First-principles data

r2SCAN+rVV10 with HSE06 band edges run on cubic CaF2(111) on a cubic Mg2Ge(111) substrate finished: valence-band edge of CaF2 above that of Mg2Ge = -7.35 eV, conduction-band edge of CaF2 above that of Mg2Ge = 1.72 eV
DFT-r2SCAN run on CoHfGe [Pnma] finished: mean atomic volume = 14.9 Å³/atom
DFT-r2SCAN run on Cu4RhMg [F-43m] finished: plasma frequency = 4.53 eV, root mean square (RMS) electron velocity on the Fermi surface = 4.94 ×10⁵ m/s, ρ_0 × λ = 12.2 ×10⁻¹⁶ Ω m²
r2SCAN with HSE06 band edges run on ZnInGaO4 (indium gallium zinc oxide) [R3m], V_Zn, at the allowed chemical potentials that minimize its formation energy (remark: further charges may be stable) finished: formation energy E_f of the defect with charge +3 for a Fermi level at the top of the valence band = 1.62 eV, formation energy E_f of the defect with charge +2 for a Fermi level at the top of the valence band = 2.34 eV, formation energy E_f of the defect with charge +1 for a Fermi level at the top of the valence band = 3.76 eV, formation energy E_f of the defect with charge -1 for a Fermi level at the top of the valence band = 5.82 eV, formation energy E_f of the defect with charge -2 for a Fermi level at the top of the valence band = 7.60 eV